crystalline Mg on amorphous ZrO2 / r2SCAN with HSE06 band edges (remark: a learned potential made the glass; doubtful) / p-type Schottky barrier 4.387 eV